Simulation summary

| formula | space group | system | method | remark | result |
|---|---|---|---|---|---|
| Ba2SrCaTe4 | I4/mmm, No. 139 | - | WC | - | hole conductivity effective mass (directional harmonic mean) 0.351 m_0 |
| InGa3Al4N8 | P3m1, No. 156 | - | r²SCAN | - | hole conductivity effective mass (directional harmonic mean) 0.819 m_0 |
| Ti4Pt3NiGe4 | R3m, No. 160 | - | r²SCAN | - | hole conductivity effective mass (directional harmonic mean) 0.739 m_0 |
| Ru3As7P5 | P1, No. 1 | - | GGA-PBEsol | doubtful | hole conductivity effective mass (directional harmonic mean) 0.468 m_0 |
| Tl2NaLaF6 | I4/m | - | TASK | doubtful | hole conductivity effective mass (directional harmonic mean) 1.776 m_0 |
| B5As2P3 | R3m, No. 160 | - | r²SCAN | - | hole conductivity effective mass (directional harmonic mean) 0.260 m_0 |
| Li2RaTiSe4 | I-42m, No. 121 | - | GGA-PBEsol | - | hole conductivity effective mass (directional harmonic mean) 0.696 m_0; polycrystalline shear modulus in the Voigt-Reuss-Hill approximation 13.48 GPa; aggregate Young's modulus Y (VRH) 35.87 GPa; single-crystal elastic constant C11 58.80 GPa; single-crystal elastic constant C12 30.23 GPa |
| C14H4Br6N4 | P-1, No. 2 | - | HSE06+D3(BJ) | doubtful | hole conductivity effective mass (directional harmonic mean) 2.053 m_0 |
| BaPb2Te3 | P-3m1, No. 164 | under biaxial strain of -0.5% in the (0001) plane | rMS-RPBEl | - | hole conductivity effective mass (directional harmonic mean) 0.326 m_0; strain energy 0.325 meV atom⁻¹; average in-plane normal stress (+ tensile, − compressive) -0.237 GPa |
| Mg4SSe2Te | C222, No. 21 | -0.8% [001] uniaxial strain | r²SCAN | - | hole conductivity effective mass (directional harmonic mean) 1.288 m_0; strain energy 0.149 meV atom⁻¹; uniaxial tensile stress (negative in compression) -0.210 GPa |
| CdZrN2 | I41/amd, No. 141 | - | WC | - | hole conductivity effective mass (directional harmonic mean) 0.573 m_0 |
| PbZn4Se2Te3 | R3m, No. 160 | - | GGA-PBEsol | - | hole conductivity effective mass (directional harmonic mean) 0.289 m_0 |